Compound & Space group & Functional & Result \\
\hline
barium calcium hafnium oxide (BaCaHf$_{2}$O$_{6}$) & Pm & PBEsol & unit cell volume 140.9 Å³; number of formula units Z 1 \\
calcium mercury copper oxide (Ca$_{3}$HgCu$_{2}$O$_{6}$) & P2/m & PBE & cell volume V 157.9 Å³; number of formula units Z 1 \\